Simulation summary

Experimentally, MnGaGe (P4/nmm) has an ordered moment of 1.66 μB (Cu2Sb type, for Mn, M(I) site).
Task: estimate the optB88-vdW result for MnGaGe in No. 129.
Answer: density of electronic states g(E) within roughly 0.2 eV on either side of the Fermi level 0.699 states/eV per atom, spin polarization near EF -37.88 % and maximum site-projected spin moment 1.868 μB

Q: What does mBEEF give for WTa2S4Se2 in No. 187?
A: The density of electronic states g(E) within roughly 0.2 eV on either side of the Fermi level is 0.583 states/eV per atom.

Q: What does rVV10 give for SiSTe in No. 166 (+0.75% equibiaxial strain in (0001))?
A: The density of electronic states g(E) within roughly 0.2 eV on either side of the Fermi level is 0.402 states/eV per atom, the E_strain is 1.257 meV per atom and the average in-plane stress (σxx + σyy)/2 (tensile > 0) is 1.073 GPa.

Q: What does LDA give for Pt3Cu2 in No. 166?
A: The density of electronic states g(E) within roughly 0.2 eV on either side of the Fermi level is 0.903 states/eV per atom.

Task: estimate the r²SCAN result for NbAg3 in No. 129 (under uniaxial strain of -1.5% in the [001] direction, other dimensions fixed).
Answer: density of electronic states g(E) within roughly 0.2 eV on either side of the Fermi level 0.422 states/eV per atom, E_strain 2.245 meV per atom and uniaxial stress (tension positive) -2.597 GPa

Task: estimate the vdW-DF-C09 result for SnTe2 in No. 166 (remark: doubtful: it relaxed to a cell whose proportions differ from the given one's by over 8%).
Answer: density of electronic states g(E) within roughly 0.2 eV on either side of the Fermi level 0.571 states/eV per atom

In experiments on Ni3Fe (Pm-3m), the ordered moment is 2.97 μB (Cu3Au type, for Fe, ordered, neutron diffraction).
Q: What does r2SCAN+SOC give for L12 Ni3Fe?
A: The density of electronic states g(E) within roughly 0.2 eV on either side of the Fermi level is 0.581 states/eV per atom, the maximum site-projected spin moment is 3.170 μB and the largest absolute orbital contribution to an atom's magnetic moment is 0.047 μB.

Task: estimate the HSE06 result for TaVSn2 in No. 107 (at 2 GPa).
Answer: density of electronic states g(E) within roughly 0.2 eV on either side of the Fermi level 0.640 states/eV per atom and ⟨vF⟩ 3.247 10⁵ m/s

Q: What does r²SCAN give for CuPbBi in F-43m?
A: The density of electronic states g(E) within roughly 0.2 eV on either side of the Fermi level is 0.277 states/eV per atom, the ⟨vF⟩ is 5.461 10⁵ m/s, the VRH shear modulus G is 14.35 GPa, the E_VRH is 39.86 GPa, the C11 is 111.2 GPa and the C12 is 34.08 GPa.

Q: What does PBEsol give for L12 YAl3 in No. 221?
A: The density of electronic states g(E) within roughly 0.2 eV on either side of the Fermi level is 0.305 states/eV per atom, the ⟨vF⟩ is 8.114 10⁵ m/s, the VRH shear modulus G is 65.78 GPa, the E_VRH is 155.5 GPa, the C11 is 165.6 GPa and the C12 is 39.61 GPa.

Task: estimate the LDA result for the (10-10) surface of CoSn in P63/mmc (10.0 Å film).
Answer: density of electronic states g(E) within roughly 0.2 eV on either side of the Fermi level 1.163 states/eV per atom

Q: What does LDA give for Pt2Al in No. 194?
A: The density of electronic states g(E) within roughly 0.2 eV on either side of the Fermi level is 0.336 states/eV per atom.

Task: estimate the r2SCAN+SOC result for Ru2PtCuAl4 in No. 21.
Answer: density of electronic states g(E) within roughly 0.2 eV on either side of the Fermi level 0.553 states/eV per atom

Q: What does HSEsol+SOC give for Ti2W in No. 63 (remark: doubtful: the k-mesh, or the interpolation on it, may be too coarse)?
A: The density of electronic states g(E) within roughly 0.2 eV on either side of the Fermi level is 0.744 states/eV per atom.

Task: estimate the AM05 result for Ti2PdNi3Al2 in P-4m2 (+4.5% shear strain between [001] and [100]).
Answer: density of electronic states g(E) within roughly 0.2 eV on either side of the Fermi level 0.788 states/eV per atom, E_strain 6.827 meV per atom and shear stress 3.960 GPa

Task: estimate the LAK result for Pt3Al in Pm-3m (-0.8% biaxial strain in the (110) plane).
Answer: density of electronic states g(E) within roughly 0.2 eV on either side of the Fermi level 0.670 states/eV per atom, ⟨vF⟩ 3.921 10⁵ m/s, E_strain 2.195 meV per atom and average in-plane stress (σxx + σyy)/2 (tensile > 0) -2.874 GPa

Task: estimate the r2SCAN+SOC result for BaAlZn2Ga2 in No. 164 (at the lattice parameters of BaMgZn2Ga2).
Answer: density of electronic states g(E) within roughly 0.2 eV on either side of the Fermi level 0.453 states/eV per atom

Task: estimate the WC result for YNi2GeP in No. 107.
Answer: density of electronic states g(E) within roughly 0.2 eV on either side of the Fermi level 0.452 states/eV per atom

Task: estimate the PBEsol result for NiIn2 in Fm-3m.
Answer: density of electronic states g(E) within roughly 0.2 eV on either side of the Fermi level 0.439 states/eV per atom, ⟨vF⟩ 9.744 10⁵ m/s, VRH shear modulus G 40.41 GPa, E_VRH 106.0 GPa, C11 154.2 GPa and C12 63.15 GPa

Task: estimate the LDA result for a thin (10-10)-oriented layer of ScZr2N3 (roughly 11 Å in thickness, corresponding to a {211} face of the cubic parent).
Answer: density of electronic states g(E) within roughly 0.2 eV on either side of the Fermi level 0.404 states/eV per atom

Q: What does PBEsol give for rock-salt CoO in Fm-3m (+1.6% biaxial strain in the (110) plane, other dimensions held) (remark: not the ground state; doubtful)?
A: The density of electronic states g(E) within roughly 0.2 eV on either side of the Fermi level is 1.990 states/eV per atom, the spin polarization near EF is -73.55 % and the E_strain is 4.105 meV per atom.

Q: What does PBEsol+SOC give for Co4Ni in No. 87?
A: The density of electronic states g(E) within roughly 0.2 eV on either side of the Fermi level is 1.052 states/eV per atom, the maximum site-projected spin moment is 1.611 μB and the largest absolute orbital contribution to an atom's magnetic moment is 0.068 μB.

Task: estimate the HSE06 result for HfPtPdAu in No. 119 (at the lattice parameters of HfPtPdCu).
Answer: density of electronic states g(E) within roughly 0.2 eV on either side of the Fermi level 0.232 states/eV per atom and ⟨vF⟩ 8.168 10⁵ m/s

Q: What does LDA give for SnGe in P63mc (-0.5% uniaxial strain along [0001])?
A: The density of electronic states g(E) within roughly 0.2 eV on either side of the Fermi level is 0.045 states/eV per atom.